Computed values

olivine-type Mg2SiS4 in Pnma, orthorhombic, V_Mg, direct coordinates 0.23 0.25 0.49, Wyckoff symbol 4c | HSE06 | (0/-2) charge transition level above the VBM: 1.20 eV | (0/-2) charge transition level below the CBM: 2.82 eV